At the DFT-r2SCAN level, Mo₃Nb₄Ti₂ (P-3m1, no. 164) shows a cell volume of 150.8 Å³ and a number of formula units Z of 1.